Computed values

Formula, Symmetry, System, Functional, Remark, Result
orthorhombic Nd₃RuO₇, Amm2, "(110) surface, a half-occupied layer of O termination above O and O, from the bulk band edges", r2SCAN, 4f levels left out, surface electron affinity (EA) 4.61 eV
tetragonal AgZn₂InS₄, I4̄2m, "(110) surface, AgInS₂ termination above Zn₂S₂, from the bulk band edges", r2SCAN, -, surface ionization energy 5.92 eV
tetragonal Zr₃TaPd₁₂, P4/mmm, -, r2SCAN, -, partial DOS of Zr 4d states at EF per eV and Zr atom 0.73; partial DOS of Ta 5d states at EF per eV and Ta atom 2.77; partial DOS of Pd 4d states at EF per eV and Pd atom 0.15
double perovskite Cs₂AgScBr₆, -, -, r2SCAN+rVV10 shifted to the HSE06 gap, -, direct absorption onset at α = 10 μm⁻¹ 4.37 eV; α_dir(589 nm) 0.00 per μm; ideal solar conversion efficiency of a 0.5 micron thick PV cell without phonon-assisted absorption 0.0 %
monoclinic C₃H₅N₃S, P2₁/c, -, r2SCAN+rVV10, -, density of states effective mass for electrons 6.7 m0; effective density of states in the conduction band at 300 K 4.4e+20 cm^-3; energy separation to the next conduction band 0.00 eV; hole effective mass 5.8 m0; valence band DOS mass 11 m0; valence band effective density of states Nv at 300 K 9e+20 cm^-3
monoclinic Ba₃Pt₇Ga₂, C2/m, "(100) surface, 13.8 Å slab", HSE06, -, calculated VBM–CBM gap 0.00 eV
ZnSe (110) on a Ca₃BiN (110) substrate, -, -, r2SCAN+rVV10, -, work of separation 0.58 J m-2; shortest nearest-neighbour distance across the interface 2.68 angstrom
triclinic (C₈H₁₄N₂)Br₂, P1̄, -, r2SCAN+rVV10, -, me* 2.70 m0
monoclinic BaAg₂Bi₂, P2₁/m, -, r2SCAN+rVV10, -, shortest Ag–Bi distance 2.79 angstrom; shortest Ba–Ag distance 3.54 angstrom
tetragonal ordered Mg₀.₂Zn₀.₈Ni, P4/mmm, -, r2SCAN, -, worst-axis ρ0λ 12.7 ×10⁻¹⁶ Ω m²
C3H6O, P21/c, at 6 GPa, HSE06+D3(BJ), doubtful, hole eff. mass (directional harmonic avg.) 3.635 m0
RhH, Fm-3m, -, HSE06, -, calculated VBM–CBM gap 0.00 eV
Hf₂CSn MAX phase, P6₃/mmc, under +4.5% shear between [11̄00] and [0001], HSE06, -, calculated VBM–CBM gap 0.00 eV
orthorhombic ordered SrSi₀.₂₅Ge₀.₇₅, Pmm2, -, r2SCAN, -, density of electronic states g(E) within roughly 0.4 eV on either side of the Fermi level 0.352 states/eV per atom
B2 MgAu, Pm-3m, -, r2SCAN, "metallic, and in good metals electrons carry most of the heat", electronic thermal conductivity κe at 300 K estimated using the Wiedemann-Franz law 130 W/m-K; bulk/shear modulus ratio 2.76; longitudinal wave speed cL 3.62 km/s; vt 1.79 km/s; vm 2.01 km/s; ΘD 230 K; amorphous limit of the lattice thermal conductivity 0.59 W/m-K
monoclinic Pt₂Cm₅O₁₂, C2/m, -, r2SCAN, -, DOS(EF) 0.46 per eV per atom
orthorhombic Sr₂ZnP₂, Ibam, small hole polaron, r2SCAN+rVV10, no self-trapped carrier was found, self-trapping energy 0.00 eV
tetragonal ScPd₄In₃, I4/mmm, -, r2SCAN, -, shear modulus G 41.4 GPa; tensile modulus 112 GPa; negative ratio of transverse to axial strain 0.36; calculated density 9.71 g/cm^3; modulus of hydrostatic compression 133 GPa; elastic anisotropy index Aᵁ 1.9
Pb2MnWO6, C2/m, spins parallel, r2SCAN, -, maximum spin magnetic moment on a single atom 4.468 μ_B
tetragonal Sc₄IrZn₃, P4/mmm, -, r2SCAN, -, "abs. cross section per particle volume (small sphere in water, 400–700 nm) 18 μm²/μm³; abs. cross section per particle volume (small sphere in water, 700–1350 nm) 8.1 μm²/μm³"
pyrochlore Tm₂Ti₂O₇, -, "V_O center, 48f site at (0.42, 0.12, 0.12)", r2SCAN with HSE06 band edges, further charges may be stable, zero-phonon line energy E_ZPL for capture of a hole by the defect with charge 0 3.45 eV; reorganisation energy λ for hole capture by a centre of charge 0 0.97 eV; mean phonon energy ħω for hole capture at q = 0 56 meV; classical activation energy for non-radiative capture of a hole by the defect with charge 0 1.58 eV; luminescence peak if a centre of charge 0 captures a hole radiatively 2.48 eV; full width at half maximum of the emission band at 300 K for hole capture at charge 0 0.62 eV
monoclinic Cd₂(AsO₄)F, C2/c, -, r2SCAN, -, calculated smallest valence-to-conduction band separation at the same k-point 2.72 eV
tetragonal Y₂Pd₄Ga₃Al, P4̄m2, -, r2SCAN, -, "abs. cross section per particle volume (small sphere in water, 400–700 nm) 28 μm²/μm³; abs. cross section per particle volume (small sphere in water, 700–1350 nm) 4.3 μm²/μm³"
tetragonal Ca₃Fe₂O₅Br₂, I4/mmm, -, HSE06, -, magnitude of the largest Fe magnetic moment within atomic spheres 3.81 μ_B